Calculated properties

formula & space group & system & theory & remark & result \\
\hline
In3GaN4 & No. 8 & magnesium at the gallium position (MgGa) & r2SCAN with HSE06 band edges & - & (0/1-) acceptor level above the valence band 0.06 eV; (0/1-) acceptor level below the conduction band 0.95 eV \\
CsNa2SbSe4 & No. 121 & +0.8% uniaxial strain along [100] & r2SCAN meta-GGA & - & conduction-band effective mass 0.81 m₀ \\
CdBeTe2 & No. 122 & hydrogen at an interstitial site (H_i) & r2SCAN+rVV10, against HSE06's band edges & - & donor level below the CBM 1.79 eV; acceptor charge transition level referenced to the VBM 0.94 eV; distance of the deepest charge transition level from the closer band edge 0.94 eV; formation energy of H_i⁺ at the VBM 1.18 eV \\
Ba2GeTe2S2 & No. 11 & - & HSE06 hybrid DFT & - & calculated band gap 1.61 eV \\
Cs2SiSeS2 & No. 12 & - & r2SCAN+rVV10 & - & electron density-of-states effective mass 1.7 m₀; N_C (300 K) 5.5e+19 per cm³; spacing of the two lowest CBs 0.33 eV; hole effective mass 3.4 m₀; effective hole mass for density of states calculations 3.4 m₀; N_v at 300 K 1.6e+20 per cm³ \\
ScPtSn(10-12) surface & No. 190 & - & r2SCAN meta-GGA & - & surface energy 1.22 J m-2 \\
Ca2AuZn3 & Cm & - & r2SCAN meta-GGA & - & magnetic moment per atom 0.00 μ_B/atom \\
orthorhombic Sb2Se3 & Pnma & Y on Sb's site, site 4c at 0.03 0.25 0.17 & HSE06 hybrid DFT & - & (2+/0) transition level above the valence band 0.35 eV; (2+/0) transition level below the conduction band 1.09 eV \\
GdY3O6 & No. 5 & - & r2SCAN meta-GGA & - & K/μ 2.30; speed of longitudinal sound waves 6.38 km s⁻¹; v_t 3.35 km s⁻¹; v_m 3.75 km s⁻¹; Θ_D 451 K; minimal lattice thermal conductivity (k_min) 1.2 W/mK \\
CsCrSO6 & No. 149 & - & mBEEF & - & conduction-band effective mass 1.97 m₀ \\
orthorhombic PbO(100)/cubic Si(110) & - & - & r2SCAN+rVV10 & - & W_sep 0.337 J m-2; d_min (film–substrate) 3.11 Å; dipole potential step across the interface -1.00 eV \\
MgIn2SnO6 & No. 146 & +1% uniaxial strain along [1-100] & WC & - & calculated E_g^dir 1.847 eV \\
In4PAsSb2 & No. 40 & - & PET-OMAD-S (machine-learned potential) & - & bulk modulus B_0 47 GPa \\
Mg3CdO4 & No. 31 & - & r2SCAN meta-GGA & signs depend on the cell's orientation & electronic contribution to the electro-optic coefficient r33 -1.49 pm/V; electronic contribution to the electro-optic coefficient r13 0.46 pm/V; electronic contribution to the electro-optic coefficient r23 0.48 pm/V; electronic contribution to the electro-optic coefficient r42 0.46 pm/V; electronic contribution to the electro-optic coefficient r51 0.45 pm/V \\
amorphous Te44Se32Ge24 & - & - & r2SCAN+rVV10 & a learned potential made the glass & constant-volume specific heat (harmonic approximation, 100 K) 0.188 J g⁻¹ K⁻¹; constant-volume specific heat (harmonic approximation, 150 K) 0.217 J g⁻¹ K⁻¹; constant-volume specific heat (harmonic approximation, 200 K) 0.231 J g⁻¹ K⁻¹; constant-volume specific heat (harmonic approximation, 250 K) 0.238 J g⁻¹ K⁻¹; constant-volume specific heat (harmonic approximation, 300 K) 0.242 J g⁻¹ K⁻¹; constant-volume specific heat (harmonic approximation, 400 K) 0.246 J g⁻¹ K⁻¹ \\
hexagonal K3P(10-10)/orthorhombic Ca2SiO4(010) heterostructure & - & - & r2SCAN+rVV10 with HSE06 band edges & - & VBM of K3P relative to Ca2SiO4 3.75 eV; CBM of K3P relative to Ca2SiO4 -1.31 eV \\
Hf2ZnN & - & slab model of the (11-20) surface, about 10 Å thick (on the ordered crystal's own axes), with Mn for the outermost Zn & DFT (PBEsol) & - & work function Φ 3.33 eV \\
HfHO(102) surface & No. 115 & - & r2SCAN+rVV10 & - & surface energy 1.78 J m-2 \\
CsLiI2 & No. 36 & - & r2SCAN+rVV10 & - & magnetic moment per atom 0.00 μ_B/atom \\
Ti4GaC2 & Cmcm & (010) surface, ending in half a plane of Ti over Ti & r2SCAN meta-GGA & - & displacement of surface titanium atoms away from the middle of the slab -0.28 Å \\
La2MgPdO6 & No. 148 & - & r2SCAN meta-GGA & - & La root mean square displacement (1D RMSD) at 298 K 0.080 Å; Mg root mean square displacement (1D RMSD) at 298 K 0.071 Å; Pd root mean square displacement (1D RMSD) at 298 K 0.056 Å; O root mean square displacement (1D RMSD) at 298 K 0.100 Å \\
Ti6AgAu & No. 200 & - & HISS & - & longitudinal sound velocity v_l (polycrystalline) 5.540 km s⁻¹; polycrystalline transverse sound velocity 2.855 km s⁻¹; Debye characteristic temperature from elastic data 374.4 K \\
Nb5CrMn4 & No. 123 & -1.5% biaxial strain in the (001) plane & DFT (PBEsol) & - & cell volume per atom 13.7 Å³/atom \\
Rb3TeBr & Pnma & - & r2SCAN+rVV10 & - & E_form -1.49 eV/atom \\
AcMgHgH & No. 129 & - & r2SCAN meta-GGA & - & bare plasma frequency ω_pl 4.63 eV; √⟨v_F²⟩ 6.19 ×10⁵ m/s; ρ·λ 14.6 ×10⁻¹⁶ Ω m²; lowest plasma frequency ω_p 2.88 eV; maximum Drude plasma frequency 5.29 eV; resistivity–mean free path product along the best axis 11.1 ×10⁻¹⁶ Ω m² \\
YRh2Ir & No. 166 & - & r2SCAN meta-GGA & - & electronic density of states N(E_F) with SO coupling 0.88 per eV per atom; cohesive energy with SOC 5.83 eV/atom \\
K5AuBr4 & C2/m & - & HSE06 hybrid DFT & - & calculated direct band gap 4.00 eV; calculated band gap with SOC 3.91 eV; calculated minimum direct band gap with spin-orbit coupling 3.91 eV \\
Ca2Pd3Al & No. 166 & neutral calcium vacancy (VCa), Ca-rich & r2SCAN meta-GGA & - & defect formation energy 1.34 eV \\
amorphous Hf0.79La0.21O1.7N0.13 & - & - & r2SCAN+rVV10 & a learned potential made the glass & material density 8.58 g/cm³ \\
BaLa2ZnS5 & No. 140 & zirconium at the lanthanum position (ZrLa), in the growth that favours it most & r2SCAN with HSE06 band edges & - & formation energy (charge +1, Fermi level at VBM) -0.44 eV; formation energy (charge 0, Fermi level at VBM) 1.21 eV; formation energy (charge -1, Fermi level at VBM) 3.94 eV \\
Ca2GaSi & No. 11 & - & r2SCAN meta-GGA & - & rigidity modulus 37.4 GPa; Young modulus 89.5 GPa; Poisson's ratio 0.20; D_calc 2.95 g/cm³; bulk modulus under hydrostatic loading 48.6 GPa; elastic anisotropy (universal index) 0.19 \\
RhIrIn4 & No. 123 & - & r2SCAN meta-GGA & - & Rh 4d contribution to N(E_F) in states per eV per Rh atom 0.55; Ir 5d contribution to N(E_F) in states per eV per Ir atom 0.58; In 5s contribution to N(E_F) in states per eV per In atom 0.034; In 5p contribution to N(E_F) in states per eV per In atom 0.32 \\